{"compound": "glassy Si₁₈Te₈₂", "method": "r²SCAN+rVV10", "remark": "a learned potential made the glass", "specific mass [g cm⁻³]": 5.05}
{"compound": "Ba2Cu2Al3", "space_group": "C2/m", "method": "r²SCAN", "Ba 5d contribution to N(E_F) in states per eV per Ba atom": 0.73, "Cu 3d contribution to N(E_F) in states per eV per Cu atom": 0.079, "Al 3p contribution to N(E_F) in states per eV per Al atom": 0.33}
{"compound": "Cu₆Sn₂BiSb", "space_group": "P6̄m2, no. 187", "method": "PBEsol", "formation energy from the elements [eV/atom]": 0.17}
{"compound": "Ba₂Se₃", "space_group": "Cmc2₁, no. 36", "method": "r²SCAN+rVV10", "vibrational free energy F_vib at T = 50 K [meV per atom]": 17, "vibrational free energy F_vib at T = 100 K [meV per atom]": 8, "vibrational free energy F_vib at T = 200 K [meV per atom]": -23, "vibrational free energy F_vib at T = 298 K [meV per atom]": -66, "vibrational free energy F_vib at T = 600 K [meV per atom]": -242, "vibrational free energy F_vib at T = 1000 K [meV per atom]": -537}
{"compound": "Y₄CN", "space_group": "C2/m, no. 12", "method": "a learned potential, harmonic, on a structure that the potential relaxed and DFT didn't", "MLIP-predicted lowest ω_opt(Γ) (< 0 if imaginary) [cm-1]": 123, "MLIP highest zone-center phonon frequency without the non-analytical correction [cm-1]": 488, "lowest cell-doubling zone-boundary phonon frequency (MLIP, imaginary modes shown as negative) [cm-1]": 43, "largest imaginary phonon frequency from a machine-learning potential (given as negative, 0 if none) [cm-1]": 0, "highest phonon frequency from a machine-learned interatomic potential [cm-1]": 505, "mean phonon frequency ⟨ω⟩ (MLIP) [cm-1]": 234}
{"compound": "YZn2Ge2", "space_group": "Cmcm", "method": "r²SCAN", "mean density of states in a window of roughly ±0.2 eV centred on E_F [states/eV per atom]": 0.281}
{"compound": "Ba₂Mg₁₇", "space_group": "R3̄m, no. 166", "method": "r²SCAN", "Bader partial charge averaged over Ba sites [e]": 1.06, "Bader partial charge averaged over Mg sites [e]": -0.12}
{"compound": "Sr₂ZnAsN", "space_group": "P2₁/m, no. 11", "system": "at T = 600 K", "method": "r²SCAN", "phonon frequency below which 50% of the heat is carried [cm-1]": 54, "phonon frequency below which 90% of the heat is carried [cm-1]": 125}